First-principles data

HSE06 gives the point defect V_O in amorphous Si33.33O66.67 (at.%) (remark: this method failed its lab check; a learned potential made the glass; HSE06 spreads holes too much in silica; often metastable) a standard deviation over sites of the transition level above valence band (0/-1) of 0.28 eV. HSE06 + SOC predicts that p-type transport in BaNiO3-type barium titanium selenide has a highest power factor over relaxation time (300 K) of 8.5 ×10¹⁰ W/(m K² s), a highest power factor over relaxation time (600 K) of 41 ×10¹⁰ W/(m K² s) and a highest power factor over relaxation time (900 K) of 70 ×10¹⁰ W/(m K² s). r²SCAN predicts that Y3Ni7Ga2 [R-3m, rhombohedral] has a formation energy of -0.48 eV per atom. PBEsol predicts that InGa3Sb4 [P3m1, trigonal] has a lowest optical phonon at the zone centre (negative if imaginary) of 29.09 cm⁻¹, a mean lattice thermal conductivity at 300 K of 10.33 W/(m K), a lattice thermal conductivity across the c axis at 300 K of 11.37 W/(m K) and a mean lattice thermal conductivity at 300 K with a single isotope of each element of 10.46 W/(m K).